According to DD-RSH-CAM, La_Al in yttrium aluminum garnet (Al5Y3O12) (16a (0, 0, 0)) has a transition level ε(+/0) measured from the VBM of 1.65 eV and a transition level ε(+/0) measured down from the CBM of 6.50 eV.

According to HSE06, V_O in Cd2Na14O9 [P-3] (1a (0, 0, 0)) (remark: further charges may be stable) has a transition level ε(2+/+) measured from the VBM of 1.50 eV, a transition level ε(2+/+) measured down from the CBM of 1.39 eV, a transition level ε(+/0) measured from the VBM of 2.49 eV and a transition level ε(+/0) measured down from the CBM of 0.39 eV.